crystal	space group	case	method	remark	result
PdRhTe	P21/m	-	r2SCAN	-	unscreened free-carrier plasma energy ħω_p 4.14 eV; lowest bare plasma energy over all polarisations 3.09 eV; lowest plasmon energy 19.93 eV; localised surface plasmon Q factor (−ε1/ε2) for 633 nm light 0.02; fraction of incident sunlight absorbed by an opaque specimen 44 %; visible light transmission (VLT) through a 10 nm film 25 %
Cu2GdNaP2	P-3m1	-	r2SCAN	-	mass per unit volume 5.66 g/cm3; energy above the lowest-energy combination of other phases -23 meV per atom; cohesive energy (E_coh) 4.12 eV atom⁻¹; DOS at the Fermi level 0.10 per eV per atom
C4H14O6P2Sn	P21/c	-	r2SCAN+rVV10	-	E_above_hull 133 meV per atom; cohesive energy (E_coh) 4.14 eV atom⁻¹; mass per unit volume 2.18 g/cm3; formation enthalpy with spin-orbit coupling -0.758 eV atom⁻¹
a-SiN1.333	-	holes trapped by the film itself, site-to-site average	HSE06	this method failed its lab check in oxides; a learned potential made the glass	Anderson effective correlation energy U for the +1 charge state 0.17 eV
B6Ba6O18SrZr	R-3	B monovacancy, in the growth regime where the defect forms most readily	r2SCAN with HSE06 band edges	further charges may be stable	charge-state +2 formation energy (EF at the VB maximum) 0.85 eV; charge-state +1 formation energy (EF at the VB maximum) 1.48 eV; charge-state 0 formation energy (EF at the VB maximum) 2.93 eV; charge-state -1 formation energy (EF at the VB maximum) 5.25 eV; charge-state -2 formation energy (EF at the VB maximum) 8.24 eV; charge-state -3 formation energy (EF at the VB maximum) 11.04 eV
AuCuPdSc	I-4m2	-	r2SCAN	-	volume 15.7 Å³ per atom
Bi4Cu3O14V2	P-1	-	r2SCAN	-	electron m* (∥ c) 7.8 mₑ; me* at 25° from b 31 mₑ
Ni2Y3Zn3	P-62m	-	MACE-MPA-0 (machine-learned potential)	-	formation enthalpy -0.39 eV atom⁻¹
Mg3N8Ta3Ti	R-3m	-	r2SCAN	-	mean atoms-in-molecules (AIM) charge on Mg 1.73 e; mean atoms-in-molecules (AIM) charge on Ti 2.04 e; mean atoms-in-molecules (AIM) charge on Ta 2.50 e; mean atoms-in-molecules (AIM) charge on N -1.84 e
NiO4Te	Imma	at 600 kelvin	r2SCAN+U	-	median vg (heat carriers, highest-κ direction) 3.7 km/s; τ_median of heat carriers along the axis of largest κ 6.8 ps
N4OSr8	F-43m	-	r2SCAN+rVV10	-	bulk elastic modulus 46 GPa
N2VY	P63/mmc	-	r2SCAN	-	principal EFG component Vzz at the Y site -5.90 ×10²¹ V/m²; Y-site field-gradient asymmetry parameter 0.02; principal EFG component Vzz at the V site 2.19 ×10²¹ V/m²; V-site field-gradient asymmetry parameter 0.94; V quadrupolar coupling constant CQ (absolute value) 2.75 MHz; highest ν_NQR(V) 0.534 MHz
MgCd7Te8	F-43m	-	HSE06 + SOC	-	intrinsic thermopower at 900 K -533 μV K⁻¹
Ni9Sc2V	P4/mmm	-	r2SCAN	-	reflectance dip wavelength 690 nm; reflectance at the dip 60 %
CuHfMg14	Amm2	-	r2SCAN	-	density of states at the Fermi level 0.39 per eV per atom
K6MgO4	P63mc	-	HSE06	-	theoretical VBM–CBM gap 3.15 eV
Cs3Ce3ThSe8	R-3m	-	r2SCAN+rVV10	-	mean atoms-in-molecules (AIM) charge on Cs 0.79 e; mean atoms-in-molecules (AIM) charge on Ce 1.82 e; mean atoms-in-molecules (AIM) charge on Th 2.24 e; mean atoms-in-molecules (AIM) charge on Se -1.26 e
Fe53Ni	R32	-	r2SCAN	-	mass per unit volume 7.61 g/cm3; energy above the lowest-energy combination of other phases 144 meV per atom; cohesive energy (E_coh) 4.53 eV atom⁻¹; DOS at the Fermi level 0.50 per eV per atom
(001) CaS4ZnZr surface	P4122	-	r2SCAN	-	surface formation energy 0.56 J m⁻²
AgKPu2S4	Cmcm	-	r2SCAN	-	electron effective mass mn* (density of states) 6.3 mₑ; conduction-band effective DOS at 300 K 4e+20 cm⁻³; ΔE to next CB (same spin) 0.00 eV; hole effective mass mp* 3.2 mₑ; hole density-of-states effective mass 2.9 mₑ; valence band effective density of states Nv at 300 K 1.2e+20 cm⁻³
AgMg2Pt9	P4/mmm	-	r2SCAN	metallic, and in good metals electrons carry most of the heat	Pugh ratio (K/G) 2.88; longitudinal elastic wave velocity (vl) 4.22 km/s; vt 2.06 km/s; average sound velocity 2.31 km/s; Debye temperature θD 277 K; theoretical minimum κL 0.75 W/(m K)
B3 BeS	-	-	PBEsol	-	theoretical Eg (direct) 5.548 eV
IrRhSn4	P4/mmm	-	r2SCAN	-	stiffness matrix element C11 167 GPa; stiffness matrix element C12 103 GPa; stiffness matrix element C13 95.4 GPa; stiffness matrix element C33 173 GPa; stiffness matrix element C44 33.4 GPa; stiffness matrix element C66 40.1 GPa
AsHgP	R3m	valence-band holes	r2SCAN + SOC	The undoped crystal's own electrons and holes change the coefficient by 10 μV/K or more up to 10¹⁸ per cm³ at 600 K and up to 10¹⁹ at 900 K, and the second set's often at heavier doping and lower temperature too. Those values, of which some even have their sign reversed, hang on the gap, and on giving electrons and holes the same relaxation time. r2SCAN usually makes a gap too narrow. HSE06 gives these bands a gap of 0.70 eV	S at carrier concentration 1e+18 cm⁻³ and T = 300 K 531 μV K⁻¹; S at carrier concentration 1e+19 cm⁻³ and T = 300 K 333 μV K⁻¹; S at carrier concentration 1e+20 cm⁻³ and T = 300 K 141 μV K⁻¹; S at carrier concentration 1e+21 cm⁻³ and T = 300 K 24 μV K⁻¹